DFT results

Calculations on intermetallic HfMoNb (I4mm, No. 107) with DFT (PBEsol) yield a unit cell volume (Z = 2) of 106.9 Å³.

Calculations on CdMnTe2 (cadmium manganese telluride) (I-42d, No. 122) with SevenNet-0 (machine-learned potential) yield a unit cell volume (16 atoms) of 546.3 Å³.

With DFT (PBEsol), we obtain for Zn2Mg2S3Te (Amm2, No. 38) a unit cell volume of 368.7 Å³ and a number of formula units Z of 2.

With DFT (r2SCAN), we obtain for AgScO2 (P63/mmc) a unit cell volume of 110.2 Å³ and a number of atoms in the cell of 8.